Calculated properties

At the DFT (r2SCAN) level, ThTi2O6 [P-31m] shows a conventional cell volume of 113.0 Å³, a number of formula units Z of 1 and a volume per atom of 12.55 Å³.
According to DFT (r2SCAN), GdMgPd [P-62m] has a conventional cell volume (9 atoms) of 198.2 Å³ and a volume per atom of 22.02 Å³.
At the hybrid DFT (HSE06) level, ordered LaSi0.5Ge0.5 [P2_1/m] shows a conventional cell volume of 210.4 Å³ and a number of atoms in the cell of 8.
At the vdW-DF-C09 level, Cu2InAlO4 [P2/m] shows a conventional cell volume of 95.07 Å³, a number of formula units Z of 1 and a volume per atom of 11.88 Å³.
According to hybrid DFT (HSE06), BeAg2SnTe3S [P1] has a conventional cell volume of 222.5 Å³, a number of formula units Z of 1 and a volume per atom of 27.81 Å³.
According to r2SCAN+rVV10, C10H14B2Cl4N2O4Pd [P-1] has a conventional cell volume of 407.0 Å³ and a number of atoms in the cell of 37.
At the r2SCAN+U level, perovskite YTiO3 [Pnma] shows a conventional cell volume of 232.4 Å³, a number of atoms in the cell of 20 and a volume per atom of 11.62 Å³.
At the DFT (r2SCAN) level, ScPdAl [P6_3/mmc] shows a conventional cell volume of 104.0 Å³, a number of atoms in the cell of 6 and a volume per atom of 17.33 Å³.
According to r2SCAN+D4, CuTe2Cl [P21/c] has a conventional cell volume of 442.2 Å³ and a number of formula units Z of 4.
According to r2SCAN+rVV10, AlTeI [P2_1/c] has a conventional cell volume of 428.9 Å³ and a number of atoms in the cell of 12.
At the DFT (r2SCAN) level, Mn6Fe3Se10 [P2] shows a conventional cell volume of 476.9 Å³ and a number of formula units Z of 1.
At the SevenNet-0 (machine-learned potential) level, Sc4FeCoSi2Ge2 [Cm] shows a conventional cell volume of 332.9 Å³ and a number of atoms in the cell of 20.
At the DFT (r2SCAN) level, TaFeRuAl [P4/nmm] shows a conventional cell volume of 108.9 Å³, a number of atoms in the cell of 8 and a volume per atom of 13.61 Å³.
According to DFT-LDA, ordered Ba0.5Ca0.5TiO3 [P4/mmm] has a conventional cell volume (10 atoms) of 116.9 Å³ and a volume per atom of 11.69 Å³.
According to DFT (r2SCAN), eta-carbide Mo3Ni3C has a conventional cell volume of 1327 Å³, a number of atoms in the cell of 112 and a volume per atom of 11.85 Å³.
At the DFT (r2SCAN) level, HgSnBi2 [R-3m] shows a conventional cell volume (hexagonal axes, Z = 3) of 364.4 Å³.
At the MACE-MPA-0+D3(BJ) (machine-learned potential) level, zinc-blende cadmium oxide shows a conventional cell volume (8 atoms) of 133.4 Å³.
According to hybrid DFT (HSE06), MgZn5O6 [P6_3cm] has a conventional cell volume of 285.8 Å³ and a number of formula units Z of 2.
According to PET-OMat-S (machine-learned potential), TiWNi2Si2 [P2_1/m] has a conventional cell volume (12 atoms) of 155.1 Å³.
At the HISS level, Ti2WNbC4 [P4mm] shows a conventional cell volume of 81.45 Å³ and a number of formula units Z of 1.
According to DFT (r2SCAN), Rh5Ga3 [Cmmm] has a conventional cell volume (Z = 2) of 219.7 Å³.
According to rVV10, ScInS3 [P2_1/m] has a conventional cell volume (Z = 2) of 250.5 Å³ and a volume per atom of 25.05 Å³.
At the DFT (r2SCAN) level, dipotassium diselenide [Cmce] shows a conventional cell volume of 560.1 Å³ and a number of atoms in the cell of 16.
At the PBE+D3(BJ) level, NbMoSe2S2 [P3m1] shows a conventional cell volume of 114.9 Å³ and a number of formula units Z of 1.